Calculated properties

Crystal & Space group & Method & R2SCAN gap with the coupling [eV] \\
\hline
Rb$_{2}$HgF$_{4}$ & I4/mmm, #139 & r2SCAN+SOC & 2.30 \\
BaCdSbF & P4/nmm, #129 & r2SCAN+SOC & 0.37 \\
SrPtF$_{6}$ & P$\bar{3}$1c, #163 & r2SCAN+SOC & 3.01 \\
ThRb2I2Cl4 & I4/mmm & r2SCAN+SOC & 4.09 \\